Compound & Symmetry & Method & Result \\
\hline
LaCuOS & P4/nmm & GW (G0W0 from r2SCAN) & quasiparticle weight at the valence band maximum 0.73 \\
ordered BaZr0.125Ti0.875O3 & I4mm & GW (G0W0 from r2SCAN) & quasiparticle weight at the valence band maximum 0.73; quasiparticle renormalization factor Z at the CBM 0.75; theoretical SOC-corrected band gap 3.60 eV \\
Cu2SiSe3 & Cc & GW (G0W0 from r2SCAN) & quasiparticle weight at the valence band maximum 0.71; quasiparticle renormalization factor Z at the CBM 0.77 \\
Cu3ScO6 & Cmmm & GW (G0W0 from r2SCAN) & quasiparticle weight at the valence band maximum 0.65; quasiparticle renormalization factor Z at the CBM 0.63 \\
Cu2HgSnTe2S2 & C2 & GW (G0W0 from HSE06) & quasiparticle weight at the valence band maximum 0.72; quasiparticle renormalization factor Z at the CBM 0.76 \\
copper iron sulfide & I-42d & GW (G0W0 from r2SCAN) & quasiparticle weight at the valence band maximum 0.67; quasiparticle renormalization factor Z at the CBM 0.59 \\
LaHBr2 & P63/mmc & GW (G0W0 from r2SCAN) & quasiparticle weight at the valence band maximum 0.79; quasiparticle renormalization factor Z at the CBM 0.78 \\
CuSO4 & Pnma & GW (G0W0 from r2SCAN) & quasiparticle weight at the valence band maximum 0.67; quasiparticle renormalization factor Z at the CBM 0.64 \\